First-principles data

At the r2SCAN+rVV10 level, K2ZrSnTe4 in P2/m shows a reflectance (λ = 450 nm) of 28 %, a reflectance (λ = 550 nm) of 30 %, a reflectance (λ = 633 nm) of 27 % and a reflectance (λ = 650 nm) of 28 %.
At the N12 level, Sn5STe4 in R-3m (at 6 GPa) shows a calculated band gap Eg of 0.00 eV.
At the DFT-LDA level, the (11-20) surface of InAl4N2P3 in R3m (5.5 Å film) shows a surface ionisation energy of 5.43 eV.
At the HSE06+D3 level, MgAl2Se4 in R-3m, no. 166 shows a calculated band gap Eg of 2.26 eV.
At the r2SCAN meta-GGA level, ordered Ba0.25Sr0.75 in R-3m, no. 166 shows a bulk modulus of 11 GPa.
According to r2SCAN meta-GGA, NbW8 in I4/mmm has a Fermi-level DOS projected onto Nb 4d orbitals (per eV per Nb atom) of 0.31 and a Fermi-level DOS projected onto W 5d orbitals (per eV per W atom) of 0.28.
At the r2SCAN+rVV10 with HSE06 band edges level, a selenium dopant on a tellurium site (SeTe) in BiGaTe in Cm, no. 8 (2a site (0.78, 0, 0.21), most favorable growth conditions for the defect) shows a ΔHf (EF = E_VBM + Eg/2) of 0.07 eV.
At the r2SCAN+rVV10 level, potassium tetraselenoantimonate (K3SbSe4) in R3c, no. 161 shows an average on-site IFC (K) of 31 N/m, an average on-site IFC (Sb) of 244 N/m and an average on-site IFC (Se) of 86 N/m.
At the r2SCAN meta-GGA level, Zr3Ir in Cmcm, no. 63 shows an unscreened plasma frequency of 3.12 eV, a root-mean-square Fermi velocity of 2.63 ×10⁵ m/s, a ρ0 × λ of 15.2 ×10⁻¹⁶ Ω m², a minimum plasma frequency of 2.72 eV, a largest principal value of ωp of 3.72 eV and a resistivity–mean free path product along the best axis of 12.4 ×10⁻¹⁶ Ω m².
At the r2SCAN meta-GGA level, Zr5C4N in R-3m, no. 166 shows an unscreened plasma frequency of 4.06 eV, a root-mean-square Fermi velocity of 6.92 ×10⁵ m/s, a ρ0 × λ of 22.7 ×10⁻¹⁶ Ω m², a minimum plasma frequency of 3.19 eV, a largest principal value of ωp of 4.44 eV and a resistivity–mean free path product along the best axis of 19.7 ×10⁻¹⁶ Ω m².
According to r2SCAN + spin-orbit coupling, negative charge carriers (e⁻) in MgSnTe2 in R-3m, no. 166 (remark: The undoped crystal's own electrons and holes change the coefficient by 10 μV/K or more up to 10²⁰ per cm³ at 300 K, up to 10²⁰ at 600 K and up to 10²⁰ at 900 K, and the second set's often at heavier doping and lower temperature too. Those values hang on the overlap, and on giving electrons and holes the same relaxation time. r2SCAN can close a real gap. HSE06 gives these bands no gap) has a Seebeck coefficient at 300 K and a carrier concentration of 1e+18 cm⁻³ of -65 μV K⁻¹, a Seebeck coefficient at 300 K and a carrier concentration of 1e+19 cm⁻³ of -76 μV K⁻¹, a Seebeck coefficient at 300 K and a carrier concentration of 1e+20 cm⁻³ of -98 μV K⁻¹ and a Seebeck coefficient at 300 K and a carrier concentration of 1e+21 cm⁻³ of -33 μV K⁻¹.
At the r2SCAN+rVV10 with HSE06 band edges level, a vanadium dopant on a tantalum site in AgCu2TaSe4 in P-42m, no. 111 (at the allowed chemical potentials that minimize its formation energy) shows an E_f(q = 0, EF = E_VBM) of 0.24 eV, an E_f(q = -1, EF = E_VBM) of 1.96 eV and an E_f(q = -2, EF = E_VBM) of 4.48 eV.
At the SG4 level, BaAu2F12 in P-4m2, no. 115 shows a calculated Eg (direct) of 2.035 eV.
According to r2SCAN+U+rVV10, Cs3CoBr5 in I4/mcm has a bulk modulus of 14 GPa.
At the r2SCAN meta-GGA level, Sc3Ru2In3 in P-62m, no. 189 shows a shear modulus of 42.2 GPa, a modulus of elasticity in tension of 111 GPa, a Poisson coefficient of 0.32, a density of 7.18 g/cm³, a B of 99.8 GPa and a universal anisotropy index A^U of 0.04.
At the r2SCAN + spin-orbit coupling level, Rb2ZnO2 in Ibam shows a valence-band spin splitting Δv of 0.00 meV, a valence-band spin-splitting constant of 0.00 eV Å, a CB spin splitting of 0.00 meV and a CB spin-splitting coefficient α of 0.00 eV Å.
According to r2SCAN+rVV10 with HSE06 band edges, antisite gallium on the silver sublattice (GaAg) in chalcopyrite AGSe (remark: further charges may be stable) has a ZPL position for hole capture by a center of charge +1 of 0.96 eV, a relaxation energy for hole capture in charge state +1 of 0.39 eV, a ⟨ħω⟩ (h⁺ capture, initial q = +1) of 19 meV, a Huang–Rhys factor (lower bound) for hole capture in the +1 charge state of 20.5, a classical hole capture barrier (q = +1) of 0.21 eV and a peak emission energy Eem for hole capture at charge +1 (if radiative) of 0.57 eV.
At the r2SCAN+U level, LiLa2Fe2Po2O12 in P3, no. 143 shows a Weiss temperature θW of 80 K.
At the r2SCAN meta-GGA level, CdSO4 in Cmcm shows an upper limit of the phonon spectrum of 1248 cm⁻¹, a highest long-wavelength LO phonon frequency ωLO of 1248 cm⁻¹, a DOS-weighted average phonon frequency ωav of 470 cm⁻¹, a Debye temperature from the mean phonon frequency of 901 K, a max. phononic bandgap width of 300 cm⁻¹ and a ZPE of 87.3 meV atom⁻¹.
At the r2SCAN shifted to the HSE06 gap level, RbRa2AtO6 in R-3, no. 148 shows a photon energy hν at the 1 per micron onset of direct absorption of 3.49 eV, a calculated blueshift of the absorption onset from the bandgap of 0.54 eV, a photon energy hν at the 10 per micron onset of direct absorption of 4.19 eV, a 589 nm absorption coefficient due to k-conserving transitions of 0.00 per μm and an ideal solar conversion efficiency of a 0.5 micron thick PV cell without phonon-assisted absorption of 1.2 %.
At the r2SCAN meta-GGA level, LaTa2Ge2 in I4/mmm (+1.5% biaxial strain in the (100) plane, other dimensions held) shows a near-Fermi-level density of states (DOS, window half-width ≈ 0.2 eV) of 0.304 states/eV per atom, a strain energy of 7.291 meV atom⁻¹ and an average in-plane stress (tensile positive) of 3.715 GPa.
According to DFT (PBEsol), AgAuCu3In in P-3m1, no. 164 (P-3m1 configuration, 0% heteroatomic pairs) has a formation energy of 0.01 eV atom⁻¹.
At the r2SCAN meta-GGA level, UWB4 in Cmmm, no. 65 shows a 44 component of the elastic stiffness tensor in Voigt notation of 235 GPa, a 55 component of the elastic stiffness tensor in Voigt notation of 234 GPa and a 66 component of the elastic stiffness tensor in Voigt notation of 217 GPa.
According to r2SCAN+rVV10, TiSb3S8 in R-3m, no. 166 (at a temperature of 300 K) has a v_median of heat carriers along the axis of largest κ of 2.6 km/s and a median heat-carrier lifetime in the most thermally conductive direction of 22 ps.